tetragonal InGaSb$_{2}$(001) [zincblende (100)] on top of cuprite Cu$_{2}$O(110) by r²SCAN+rVV10 => shortest interatomic distance across the interface 2.21 Å
trigonal SnGe$_{2}$Se$_{3}$ (space group P3m1) by r²SCAN+rVV10 => convex hull distance ΔE$_{hull}$ 63 meV/atom, cohesive energy (E$_{coh}$) 3.54 eV atom⁻¹, calculated density 5.71 g/cm3, spin-orbit-corrected formation energy per atom -0.254 eV atom⁻¹
cubic CuBaP (space group P2$_{1}$3) by r2SCAN => formation energy from the elements -0.87 eV atom⁻¹
O6Sr2TaTm (space group Imm2, No. 44), gap: G0W0, wavelength: 193, thickness: 500 by r2SCAN (remark: 4f levels left out) => computed Kane energy at the minimum direct band gap 0.01 eV
Sr2Pd6ZnAs (space group C2/m) by r2SCAN => C$_{abs}$/V of a small sphere in water (400–700 nm) 17 μm²/μm³, C$_{abs}$/V of a small sphere in water (700–1350 nm) 6.3 μm²/μm³
Pd in Pt at 600 K by r2SCAN => Gibbs free energy of grain boundary segregation -0.022 eV, strongest segregation energy -0.053 eV, misfit volume ΔV -0.528 Å^3
trigonal Ce$_{2}$PBr$_{2}$ (space group P$\bar{3}$m1) by r²SCAN+rVV10 => V/N 30.4 Å³/atom
Sc5CuAu4 (space group P4/mmm) by r2SCAN => shear modulus 43.2 GPa, tensile modulus 115 GPa, lateral contraction ratio ν 0.33, calculated density 9.45 g/cm3, bulk modulus 112 GPa, Ranganathan–Ostoja-Starzewski anisotropy index 0.44
monoclinic Zn$_{6}$Ti$_{5}$Sc (space group C2/m) by r2SCAN => formation energy from the elements -0.25 eV atom⁻¹
orthorhombic NiLaBaSe$_{3}$ (space group Cmcm) by r2SCAN (remark: With all its spins parallel, the crystal lies 43 meV per spin above this order in r2SCAN+rVV10, which is far more than in the model. So its spins don't follow the model, and none of these values can be relied on) => Néel transition temperature 9.4 K, magnetic transition temperature from mean-field theory (MFT) 30 K, magnon bandwidth 21 meV, maximum magnon velocity 6.9 km/s
rhombohedral Th$_{3}$N$_{4}$(0001) on top of tetragonal SnO$_{2}$(100) by r²SCAN+rVV10 => work of separation 1.56 J m⁻², shortest interatomic distance across the interface 2.10 Å, interfacial dipole energy -1.50 eV
Sr2Pt4CuAl3 (space group P-4m2) by HSEsol => average DOS within approximately ±0.4 eV of the Fermi level 0.374 states/eV per atom